According to PBEsol, CsTa₆S₈ (P6̄) has a volume of the unit cell of 268.2 Å³ and a number of formula units Z of 1.
At the r²SCAN level, CsPt₃TlPb₃ (R3̄m) shows a volume of the unit cell (hexagonal axes, Z = 6) of 1561 Å³.
At the r2SCAN+U+rVV10 level, Fr₃Fe₂Cl₉ (P6₃/mmc) shows a volume of the unit cell of 827.1 Å³ and a number of atoms in the cell of 28.
At the HSE06 level, Pd3Cu2Ag (P-3m1) shows a volume of the unit cell (Z = 1) of 87.19 Å³ and a volume per atom of 14.53 Å³.